Simulation summary

| Formula | Symmetry | System | Method | Bulk elastic modulus [GPa] |
|---|---|---|---|---|
| Cu5Zn | P-62m | - | DFT (r2SCAN) | 154 |
| tetragonal Pd5LaCaP2 | P4/mmm | - | DFT (r2SCAN) | 120 |
| monoclinic Sn3InAlSr2 | C2/m | superlattice period 2 + 2 | SevenNet-l3i5 (machine-learned potential) | 33 |
| Ba3MnTi2O9 | P-3m1 | - | r2SCAN+U | 177 |